DFT results

* CaSc₂Cu₉ [R3̄m, No. 166]: r²SCAN colour parameter L* 83, CIELAB a* (+ red, − green) 1, CIELAB b* 11, chroma C* 11
* La₂NiGa₁₀ [I4/mmm, No. 139]: r²SCAN colour parameter L* 83, CIELAB a* (+ red, − green) -1, CIELAB b* 3, chroma C* 3
* Pd₅AuZn₆ [Cmmm, No. 65]: r²SCAN colour parameter L* 80, CIELAB a* (+ red, − green) 4, CIELAB b* 11, chroma C* 12
* Zr₄Ag₅ [I4/mmm, No. 139]: r²SCAN colour parameter L* 81, CIELAB a* (+ red, − green) -3, CIELAB b* 1, chroma C* 3
* Zr₃Cu₂Zn [Cmmm, No. 65]: r²SCAN colour parameter L* 77, CIELAB a* (+ red, − green) 0.00, CIELAB b* 5, chroma C* 5
* BiSnTe₂ [Cmcm, No. 63]: r²SCAN+rVV10 colour parameter L* 87, CIELAB a* (+ red, − green) -3, CIELAB b* 1, chroma C* 3
* Sc₂VFe₃ [P6₃/mmc, No. 194]: r²SCAN colour parameter L* 78, CIELAB a* (+ red, − green) 1, CIELAB b* 3, chroma C* 3
* Hf₃Rh₂Zn₃ [P6̄2m, No. 189]: r²SCAN colour parameter L* 77, CIELAB a* (+ red, − green) 6, CIELAB b* 0.00, chroma C* 6
* LaAu₃ [Fm3̄m, No. 225]: r²SCAN colour parameter L* 87, CIELAB a* (+ red, − green) -3, CIELAB b* 18, chroma C* 18
* NbZn₁₃ [C2/m, No. 12]: r²SCAN colour parameter L* 82, CIELAB a* (+ red, − green) 2, CIELAB b* -1, chroma C* 2
* CaAg₃Ge₂ [Immm, No. 71]: r²SCAN colour parameter L* 72, CIELAB a* (+ red, − green) 1, CIELAB b* -4, chroma C* 4
* NbPtB [Cmcm, No. 63]: r²SCAN colour parameter L* 80, CIELAB a* (+ red, − green) -3, CIELAB b* 2, chroma C* 4
* Ba₂Ag₄Ga₃Al [P4̄m2, No. 115]: r²SCAN colour parameter L* 86, CIELAB a* (+ red, − green) -1, CIELAB b* 7, chroma C* 7
* LaRhPtIn [P6̄m2, No. 187]: r²SCAN colour parameter L* 77, CIELAB a* (+ red, − green) 0.00, CIELAB b* 1, chroma C* 1
* 2H-niobium diselenide: r²SCAN+rVV10 colour parameter L* 65, CIELAB a* (+ red, − green) -2, CIELAB b* -5, chroma C* 6
* Ca₂IrPt₃Sn₄ [P4̄m2, No. 115]: r²SCAN colour parameter L* 82, CIELAB a* (+ red, − green) -3, CIELAB b* 19, chroma C* 19